Calculated properties

GST-124 (GeSb2Te4) (R3m, No. 160) by rVV10 => conventional cell volume (hexagonal axes) 687.9 Å³, number of formula units Z 3